r2SCAN meta-GGA predicts that ZrCd3 in Pm-3m has a cell volume (Z = 1) of 84.76 Å³ and a volume per atom of 21.19 Å³.

PBE+D3(BJ) gives trigonal Zr2SeTe3 in #156 a cell volume of 168.7 Å³ and a number of formula units Z of 1.

PET-OMat-S+D3(BJ) (machine-learned potential) predicts that triclinic Na3Cu3P2Se8 in #1 has a cell volume (16 atoms) of 362.5 Å³.

r2SCAN meta-GGA gives SrAlO2F in P-421m a cell volume of 149.3 Å³ and a number of atoms in the cell of 10.